First-principles data

B<sub>4</sub>CdHf<sub>3</sub> in P-6m2 by DFT-r2SCAN → cell volume (8 atoms) 103.0 Å³
CoNiPt in I4mm by DFT-r2SCAN → cell volume (6 atoms) 74.52 Å³, volume per atom 12.42 Å³